Simulation summary

Calculations on LaZn2Al2 intermetallic in I4/mmm, tetragonal with PBE yield a modulus of rigidity of 48.6 GPa and a modulus of elasticity of 120 GPa.